Computed values

crystal & space group & case & theory & result \\
\hline
Cs$_{3}$ScF$_{6}$ & P2$_{1}$/c, #14 & - & hybrid DFT (HSE06) & calculated lowest direct bandgap 8.59 eV; calculated electronic band gap E$_{g}$ with SOC included 8.48 eV \\
Ba$_{5}$Ti$_{4}$MoO$_{15}$ & Cmmm, #65 & (010)-oriented surface, outermost layer a half layer of O, subsurface BaTiO, 2 O, BaTiO, 2 O, BaTiO, 2 O and BaMoO and, on the other side, outermost layer a half layer of O, subsurface BaTiO, 2 O and BaMoO & DFT (r2SCAN) & average surface formation energy 1.25 J/m^2; mean direction-averaged surface stress (tensile positive) -0.4 N/m \\
Y2ZnSi2 & P4/mbm & - & DFT (r2SCAN) & V$_{zz}$(Y) 4.30 ×10²¹ V/m²; EFG asymmetry (Y) 0.94; V$_{zz}$(Zn) -1.72 ×10²¹ V/m²; EFG asymmetry (Zn) 0.00; size of the Zn NMR quadrupolar coupling C$_{Q}$ 5.08 MHz; position of the highest-frequency peak in the zinc NQR spectrum 1.52 MHz \\
Sr$_{2}$CaPbS$_{4}$ & P2/m, #10 & - & r2SCAN+rVV10 & ΔH$_{f}$ -2.0 eV/atom \\